DFT results

We ran a learned potential, harmonic, on a structure that the potential relaxed and DFT didn't on sodium aluminum tetrafluoride (NaAlF4) in P2_1/m, no. 11 and found that its E_ZP (ML potential) is 61.7 meV per atom and its vibrational entropy at 298 K by a learned potential is 126.0 J/(mol K). When BiTeO3F in P2_1, no. 4 is calculated with a learned potential, harmonic, on a structure that the potential relaxed and DFT didn't, the E_ZP (ML potential) is 54.5 meV per atom and the vibrational entropy at 298 K by a learned potential is 160.2 J/(mol K).